First-principles data

When a Mgᵢ center in carbon (space group Fd3̄m) is calculated with HSE06 (remark: further charges may be stable), the emission bandwidth at room temperature for electron capture by a center of charge +2 is 0.72 eV.
We ran r2SCAN with HSE06 band edges on a Fe_Al center in mullite-type Al₄Bi₂O₉ (crystallographic site 4e, x/a = 0, y/b = 0, z/c = 0.26) and found that its emission bandwidth at room temperature for electron capture by a center of charge +1 is 0.74 eV.